Simulation summary

Ti₆Sn₂O (Fm-3m), (1 1 1) slab, 14.3-Å-thick slab by PBEsol+DMFT → electronic specific heat coefficient 35.055 mJ/(mol K²)